DFT results

At the r2SCAN+D4 level, As1 Ir1 Te1 (P213) shows a conventional cell volume of 236.3 Å³, a number of atoms in the cell of 12 and a volume per atom of 19.69 Å³.
At the r²SCAN level, Fe6NiGe (C2/m) shows a unit cell volume of 190.2 Å³ and a number of formula units Z of 2.
At the optB86b-vdW level, Cs1 Lu7 Se11 (Cmce) shows a unit cell volume of 4271 Å³ and a number of formula units Z of 8.
At the MACE-MPA-0 (machine-learned potential) level, AcOCl (P4/nmm) shows a volume of the unit cell (6 atoms) of 131.1 Å³.
At the PBE+D3(BJ) level, Cd1 Sb1 Te3 (C2/m) shows a unit cell volume of 654.5 Å³, a number of atoms in the cell of 20 and a volume per atom of 32.72 Å³.
At the r²SCAN level, calcium nitride bromide (R-3m) shows a unit cell volume (hexagonal axes, 12 atoms) of 244.1 Å³ and a volume per atom of 20.34 Å³.
According to LDA, Si3GeSn2 (Imm2) has a volume of the unit cell of 286.4 Å³ and a number of atoms in the cell of 12.
At the rVV10 level, strontium disilicide (P4332) shows a cell volume V (12 atoms) of 285.8 Å³.
According to HISS+SOC, I1 O1 Tl3 (Pm-3m) has a unit-cell volume of 147.8 Å³ and a number of formula units Z of 1.
At the GGA-PBEsol level, Cd1 Pb3 S4 (R-3m) shows a cell volume (hexagonal axes, 24 atoms) of 577.1 Å³.
According to GGA-PBEsol, Cd2 Mg2 S3 Se1 (R-3m) has a unit cell volume (hexagonal axes) of 462.5 Å³ and a number of formula units Z of 3.
At the MS-B86bl level, Ca1 Hf1 N2 (I-42d) shows a cell volume V of 267.1 Å³, a number of formula units Z of 4 and a volume per atom of 16.69 Å³.